DFT results

Sc2AsS (R-3m) by r2SCAN -> dNN(Sc–S) 2.67 Å, dNN(Sc–As) 2.68 Å
Ge3Si7 (R3m), -0.75% isotropic strain within the (0001) plane by HSE06 -> calculated VBM–CBM gap 0.99 eV; vs experiment: Si0.7Ge0.3 (alloy, amorphous): optical gap 1.5 eV (film, hydrogenated (a-SiGe:H), Tauc plot)